First-principles data

With HSE06 + spin-orbit coupling, we obtain for holes in monoclinic SbSe₂ (space group C2/m, No. 12) a maximum S²σ/τ at 300 K of 36 ×10¹⁰ W/(m K² s), a maximum S²σ/τ at 600 K of 64 ×10¹⁰ W/(m K² s) and a maximum S²σ/τ at 900 K of 84 ×10¹⁰ W/(m K² s).
With HSE06 + spin-orbit coupling, we obtain for holes in rhombohedral Ag₃MoO₃F₃ (space group R3, No. 146) a maximum S²σ/τ at 300 K of 14 ×10¹⁰ W/(m K² s), a maximum S²σ/τ at 600 K of 23 ×10¹⁰ W/(m K² s) and a maximum S²σ/τ at 900 K of 24 ×10¹⁰ W/(m K² s).
With HSE06 + spin-orbit coupling, we obtain for electrons in rhombohedral TlYS₂ (space group R3̄m, No. 166) a maximum S²σ/τ at 300 K of 14 ×10¹⁰ W/(m K² s), a maximum S²σ/τ at 600 K of 37 ×10¹⁰ W/(m K² s) and a maximum S²σ/τ at 900 K of 64 ×10¹⁰ W/(m K² s).
With r2SCAN + spin-orbit coupling, we obtain for electrons in tetragonal Cd₂SnSiP₄ (space group I4̄, No. 82) a maximum PF/τ at 300 K with a Seebeck coefficient of at least 100 μV/K in magnitude of 5.3 ×10¹⁰ W/(m K² s) and a maximum PF/τ at 600 K with a Seebeck coefficient of at least 100 μV/K in magnitude of 33 ×10¹⁰ W/(m K² s).
Calculations on electrons in anti-CdI2-type ditantalum carbide with r2SCAN + spin-orbit coupling (remark: The undoped crystal's own electrons and holes change the coefficient by 10 μV/K or more up to 10²¹ per cm³ at 300 K, up to 10²¹ at 600 K and up to 10²¹ at 900 K, and the second set's often at heavier doping and lower temperature too. Those values hang on the overlap, and on giving electrons and holes the same relaxation time. r2SCAN can close a real gap. HSE06 gives these bands no gap) yield a maximum S²σ/τ at 300 K of 13 ×10¹⁰ W/(m K² s), a maximum S²σ/τ at 600 K of 49 ×10¹⁰ W/(m K² s) and a maximum S²σ/τ at 900 K of 95 ×10¹⁰ W/(m K² s).
With r2SCAN + spin-orbit coupling, we obtain for holes in trigonal SrCaMgF₆ (space group P3̄1c, No. 163) (remark: The holes are so heavy that they may hop rather than move in bands, which the calculation assumes) a maximum S²σ/τ at 300 K of 11 ×10¹⁰ W/(m K² s).
With r2SCAN + spin-orbit coupling, we obtain for electrons in orthorhombic BaYAgS₃ (space group Cmcm, No. 63) a maximum S²σ/τ at 300 K of 4.1 ×10¹⁰ W/(m K² s), a maximum S²σ/τ at 600 K of 12 ×10¹⁰ W/(m K² s) and a maximum S²σ/τ at 900 K of 21 ×10¹⁰ W/(m K² s).
With HSE06 + spin-orbit coupling, we obtain for electrons in monoclinic KSbB₂O₆ (space group Cc, No. 9) a maximum S²σ/τ at 300 K of 3.3 ×10¹⁰ W/(m K² s), a maximum S²σ/τ at 600 K of 9.1 ×10¹⁰ W/(m K² s) and a maximum S²σ/τ at 900 K of 16 ×10¹⁰ W/(m K² s).